First-principles data

Crystal  Space group  Method  Heat of formation [eV atom⁻¹]
Bi2OS2  P4/nmm  vdW-DF3-opt2  -0.77
C4H4CdN10  Pbcn  r2SCAN+rVV10  0.01
CuBaSiGe2  I4mm  PET-OMat-S (machine-learned potential)  -0.31
ScYRb2Se3S  Pm  hybrid DFT (HSE06)  -1.90